DFT results

When Rb2LiCmCl6 (space group Fm-3m) is calculated with r2SCAN+rVV10, the highest nuclear quadrupole resonance frequency of chlorine is 2.99 MHz.
We ran r2SCAN+U on LaZn3Ti4O12 (space group Im-3) and found that its highest nuclear quadrupole resonance frequency of oxygen is 0.364 MHz.
We ran r2SCAN+U on Cu3ZnCr4O12 (space group Im-3) and found that its highest nuclear quadrupole resonance frequency of oxygen is 1.20 MHz.